Computed values

formula & space group & case & theory & result \\
\hline
triclinic Hg2Te2Cl & No. 2 & - & r2SCAN+rVV10 & volume per atom 32.1 Å^3/atom \\
film of cubic calcium oxide (100) on tetragonal gold(I) iodide (001) & - & - & r2SCAN+rVV10 with HSE06 band edges & VBO (CaO relative to AuI) -0.392 eV; CBO (CaO relative to AuI) 2.82 eV \\
tetragonal YSc4N5 & No. 87 & - & PET-MAD-S 1.6 (machine-learned potential) & B0 180 GPa \\
YInVCl6 & P-31c & - & r2SCAN+U+rVV10 & electron effective mass m* 2.60 m_e \\
monoclinic Sc8MgC5 & No. 12 & - & r²SCAN & unscreened free-carrier plasma energy ħω_p 1.37 eV; minimum unscreened ħω_p over polarizations 0.79 eV; energy of the lowest plasmon mode 12.29 eV; absorptance averaged over the solar spectrum in the opaque limit 58 %; fraction of daylight transmitted by a 10-nm-thick film 38 %; width of the photon-energy range with hyperbolic dispersion 0.00 eV \\
tetragonal Sr2Ag4InBi3 & No. 115 & - & r2SCAN+rVV10 & free-carrier plasma frequency 3.46 eV; vF,rms 6.89 ×10⁵ m/s; figure of merit ρ0λ 29.5 ×10⁻¹⁶ Ω m²; minimum plasma energy ħω_p 1.63 eV; Drude plasma energy (maximum over directions) 4.08 eV; figure of merit ρλ along the optimal transport axis 21.6 ×10⁻¹⁶ Ω m² \\
RbSr2GdSn12O16 & P1 & - & r²SCAN & volume per atom 19.1 Å^3/atom \\
orthorhombic Li2BaP4 & No. 70 & - & r²SCAN & distance between nearest phosphorus atoms 2.21 Å; distance between the nearest lithium and phosphorus atoms 2.60 Å; distance between the nearest barium and phosphorus atoms 3.30 Å \\
trigonal LaLu2NO2 & No. 164 & - & MACE-MPA-0 (machine-learned potential) & B0 149 GPa \\
orthorhombic PbMg2Se2Te & No. 71 & uniaxial strain ∥ [001]: +2.25% & HSE & computed electronic band gap 0.99 eV \\
Bi(NO3)(SeO3) & C2/c & - & r2SCAN+rVV10 & elastic constant C44 13.2 GPa; elastic constant C55 22.4 GPa; elastic constant C66 11.7 GPa; elastic constant C15 -8.7 GPa; elastic constant C25 -3.9 GPa; elastic constant C35 -19.9 GPa \\
triclinic Ag9GaS6 & No. 1 & - & r²SCAN & electron effective mass m* 0.13 m_e \\